DFT results

Compound, Symmetry, Theory, Result
Ti3Se (titanium selenide), No. 63, optPBE-vdW, cell volume V (16 atoms) 265.8 Å³
Zn2NH, Fddd, PET-MAD-S 1.6 (machine-learned potential), cell volume V 326.0 Å³; number of atoms in the cell 32; volume per atom 10.19 Å³
Zr-Mo compound Zr4Mo3, No. 12, EAM (force field), cell volume V 267.6 Å³; number of atoms in the cell 14; volume per atom 19.12 Å³
Bi2TeS2, No. 62, r2SCAN+rVV10, cell volume V 575.4 Å³; number of atoms in the cell 20; volume per atom 28.77 Å³
RbCo2Se2 (rubidium cobalt selenide), No. 139, PET-OMat-S (machine-learned potential), cell volume V (10 atoms) 212.5 Å³
AcCuOTe, No. 129, DFT-PBEsol, cell volume V (Z = 2) 167.2 Å³
hexagonal La2O3, No. 164, DFT-PBE, cell volume V 83.02 Å³; number of atoms in the cell 5
SrZn2Cl2F4, No. 8, DFT-r2SCAN, cell volume V (18 atoms) 309.5 Å³
Gd3Al5O12 garnet, -, BEEF-vdW, cell volume V 1837 Å³; number of formula units Z 8; volume per atom 11.48 Å³
SnSi7 (tin silicide), No. 35, PET-OMAD-S (machine-learned potential), cell volume V (16 atoms) 364.3 Å³
Hg3Cd3SSe5, No. 156, PET-OMat-S (machine-learned potential), cell volume V (12 atoms) 356.8 Å³; volume per atom 29.73 Å³
Y-Cu-Be-Al compound Y3Cu2BeAl3, No. 189, DFT-r2SCAN, cell volume V (Z = 1) 168.8 Å³